orthorhombic PaBa2O4 (Pbam), (111) surface plane by DFT (r2SCAN) → WF 2.27 eV
Al2Si2O5(OH)4 bilayer (space group No. 1) by r²SCAN+rVV10 (remark: this method failed a lab check: normal stiffness) → normal stiffness 96.5 GPa/nm
orthorhombic GaFeMn (Pnma), (100) surface plane, outermost layer Mn, subsurface Fe by DFT (r2SCAN) → change in distance of the outermost Mn atoms from the slab midplane on relaxation -0.06 angstrom
Sr2Cu2SeSF2 (P4mm) by DFT (r2SCAN) (remark: signs depend on the cell's orientation) → piezoelectric stress coefficient e15 0.13 C m⁻², piezoelectric stress coefficient e31 0.12 C m⁻², piezoelectric stress coefficient e33 0.08 C m⁻²
rock-salt MgSe (Fm-3m), +4.5% equibiaxial strain in (110), other strain components zero by M06-HF → theoretical minimum vertical band gap 7.289 eV; vs observed: unstrained MgSe (zincblende, F-43m): band gap = 4.0 eV
RaPdF4 (Cmc21) by DFT (r2SCAN) → conduction-band effective mass along a 2.4 m0, electron effective mass along the c axis 8.1 m0
tetragonal InTlSeCl6 (I-4), -2.4% axial strain in the [001] direction by hybrid DFT (HSE06) → theoretical minimum vertical band gap 3.131 eV
TiP-type HfAs (P6_3/mmc), free carriers (electrons) by r²SCAN + spin-orbit coupling (remark: The undoped crystal's own electrons and holes change the coefficient by 10 μV/K or more up to 10²¹ per cm³ at 300 K, up to 10²¹ at 600 K and up to 10²¹ at 900 K, and the second set's often at heavier doping and lower temperature too. Those values hang on the overlap, and on giving electrons and holes the same relaxation time. r2SCAN can close a real gap. HSE06 gives these bands no gap) → 900 K Seebeck coefficient when doped to 1e+18 carriers per cubic centimeter -26 μV K⁻¹, 900 K Seebeck coefficient when doped to 1e+19 carriers per cubic centimeter -26 μV K⁻¹, 900 K Seebeck coefficient when doped to 1e+20 carriers per cubic centimeter -27 μV K⁻¹, 900 K Seebeck coefficient when doped to 1e+21 carriers per cubic centimeter -37 μV K⁻¹
KNaPrTaO5 (P4/nmm) by DFT (r2SCAN) → magnitude of e²qQ/h at the Na site 1.62 MHz, highest Na NQR frequency 0.810 MHz, electric field gradient (EFG) V_zz at tantalum nuclei 24.1 ×10²¹ V/m², tantalum electric field gradient (EFG) asymmetry parameter 0.00, magnitude of e²qQ/h at the Ta site 1846 MHz, highest Ta NQR frequency 396 MHz
tetragonal GaPdAu2 (P4/mmm) by DFT (r2SCAN) → 5d-projected electron count per Au site in the occupied bands 9.7, occupied Au 5d band center relative to the Fermi level -5.04 eV, 4d-projected electron count per Pd site in the occupied bands 9.4, occupied Pd 4d band center relative to the Fermi level -3.10 eV, 4s-projected electron count per Ga site in the occupied bands 1.4, occupied Ga 4s band center relative to the Fermi level -6.85 eV
monoclinic Ni2SrTe3O8Cl2 (P2_1/c) by r²SCAN+U+rVV10 → conduction-band effective mass at 3° from the c axis 2.7 m0, effective mass of electrons along the crystallographic b axis 8.0 m0, electron effective mass at 3° from the normal to the bc plane 12 m0
tetragonal Ti2TaO6 (P4_2/mnm), (001) surface plane, thickness t = 13.4 Å by BLYP → electronic DOS in a window of about ±0.2 eV centered on the Fermi energy 0.341 states/eV per atom, spin polarization around the Fermi energy 27.71 %, maximum site-projected spin moment 0.579 μB
tetragonal BaLi2Br4 (I-42d) by r²SCAN+rVV10 → in-plane (ab) electron effective mass 0.39 m0, electron effective mass along the c axis 0.38 m0
orthorhombic RhVNb (Imma) by DFT (r2SCAN) → mean net atomic charge of Nb from Bader analysis 0.87 e, mean net atomic charge of V from Bader analysis 0.58 e, mean net atomic charge of Rh from Bader analysis -1.46 e
Mg2Ta2O7 (P-1), (100) surface, ending in Mg over O, from the bulk band edges by DFT (r2SCAN) → surface electron affinity (EA) 2.59 eV
In0.5Ga0.5As–In0.25Ga0.75As0.6875Sb0.3125 heterointerface on a (001) InP substrate by HSE06 + spin-orbit coupling → conduction band step from In0.5Ga0.5As to In0.25Ga0.75As0.6875Sb0.3125 0.204 eV, valence band step from In0.25Ga0.75As0.6875Sb0.3125 to In0.5Ga0.5As -0.306 eV, theoretical band gap of In0.5Ga0.5As 0.652 eV, theoretical band gap of In0.25Ga0.75As0.6875Sb0.3125 0.550 eV